Simulation summary

r2SCAN predicts that SrHf(PO4)2 (space group C2/m) has a quadrupole coupling size (Hf) of 1582 MHz, a highest NQR line (Hf) of 334 MHz, a field gradient Vzz (P) of -3.21 ×10²¹ V/m² and a field gradient's asymmetry (P) of 0.01.

r2SCAN+rVV10 gives Sc2GeBr2 (space group R-3m) a quadrupole coupling size (Ge) of 8.32 MHz, a highest NQR line (Ge) of 1.39 MHz, a field gradient Vzz (Br) of -0.97 ×10²¹ V/m², a field gradient's asymmetry (Br) of 0.00, a quadrupole coupling size (Br) of 7.24 MHz and a highest NQR line (Br) of 3.62 MHz.

r2SCAN gives Zr5RuSb2 (space group I4/mcm) a quadrupole coupling size (Sb) of 194 MHz and a highest NQR line (Sb) of 52.8 MHz.

r2SCAN+rVV10 predicts that C7H7Cl2CuNO (space group P-1) has a quadrupole coupling size (Cu) of 55.7 MHz, a highest NQR line (Cu) of 28.2 MHz, a field gradient Vzz (O) of -12.9 ×10²¹ V/m², a field gradient's asymmetry (O) of 0.12, a quadrupole coupling size (O) of 8.00 MHz and a highest NQR line (O) of 2.39 MHz.

r2SCAN+U predicts that La2NiRhO6 (space group P2_1/c) has a quadrupole coupling size (Ni) of 5.33 MHz, a highest NQR line (Ni) of 3.03 MHz, a field gradient Vzz (Rh) of -16.9 ×10²¹ V/m² and a field gradient's asymmetry (Rh) of 0.11.

r2SCAN predicts that Sc6Cu2O (space group P2_1/c) has a quadrupole coupling size (O) of 0.148 MHz and a highest NQR line (O) of 0.041 MHz.

r2SCAN predicts that Ca2Pd4AlSi3 (space group P-4m2) has a quadrupole coupling size (Al) of 4.24 MHz and a highest NQR line (Al) of 1.27 MHz.

r2SCAN+rVV10 gives Tl2AgNbS4 (space group Fddd) a quadrupole coupling size (Nb) of 11.8 MHz, a highest NQR line (Nb) of 1.90 MHz, a field gradient Vzz (S) of 5.36 ×10²¹ V/m², a field gradient's asymmetry (S) of 0.28, a quadrupole coupling size (S) of 8.99 MHz and a highest NQR line (S) of 4.55 MHz.